Simulation summary

Q: What does WC give for rock salt SSn in Fm3̄m, #225?
A: The conventional cell volume is 190.1 Å³ and the number of atoms in the cell is 8.

Task: estimate the DFT-PBEsol result for Y2Al5N7 in R-3m.
Answer: conventional cell volume (hexagonal axes) 419.2 Å³ and number of atoms in the cell 42

Q: What does DFT-PBEsol give for Ge₄SSe₃ in P4/mmm, #123?
A: The conventional cell volume is 166.8 Å³ and the number of formula units Z is 1.

Task: estimate the r2SCAN+U result for Mn3Al2B3O12 in Ia-3d.
Answer: conventional cell volume 1318 Å³ and number of formula units Z 8

Task: estimate the DFT-PBEsol result for CaMg₃O₄ in Pm3̄m, #221.
Answer: conventional cell volume (8 atoms) 85.14 Å³

Q: What does DFT-r2SCAN give for Al₃Gd₂ in R3̄m, #166?
A: The conventional cell volume (hexagonal axes, 45 atoms) is 1014 Å³ and the volume per atom is 22.53 Å³.

Q: What does MACE-MPA-0 (machine-learned potential) give for Cu₄IrPd₃ in P4/mmm, #123?
A: The conventional cell volume (8 atoms) is 109.3 Å³ and the volume per atom is 13.66 Å³.

Task: estimate the PET-OMAD-S (machine-learned potential) result for C₂SiTa in R3m, #160.
Answer: conventional cell volume (hexagonal axes) 146.3 Å³, number of atoms in the cell 12 and volume per atom 12.19 Å³

Q: What does DFT-r2SCAN give for BHfInTi₂ in P4/mmm, #123?
A: The conventional cell volume is 85.95 Å³ and the number of atoms in the cell is 5.

Task: estimate the DFT-PBE result for Fe₃SiSn in R3m, #160.
Answer: conventional cell volume (hexagonal axes, Z = 6) 431.9 Å³

Task: estimate the r2SCAN+U result for LiNiO₂ in C2/m, #12.
Answer: conventional cell volume (8 atoms) 66.96 Å³ and volume per atom 8.370 Å³

Q: What does DFT-PBEsol give for Pb3Zn2STe4 in Cm?
A: The conventional cell volume (Z = 2) is 674.2 Å³ and the volume per atom is 33.71 Å³.

Task: estimate the EAM (force field) result for B2 PtTi.
Answer: conventional cell volume (Z = 1) 33.33 Å³

Q: What does DFT (LDA) give for Ag₂PbSTe₂ in Cmc2₁, #36?
A: The conventional cell volume is 714.9 Å³ and the number of atoms in the cell is 24.

Q: What does r2SCAN+rVV10 give for Mg2PdSb in Fm-3m?
A: The conventional cell volume is 306.1 Å³ and the number of formula units Z is 4.

Task: estimate the DFT-r2SCAN result for Rb2HgPdF6 in Fm-3m.
Answer: conventional cell volume 692.8 Å³, number of formula units Z 4 and volume per atom 17.32 Å³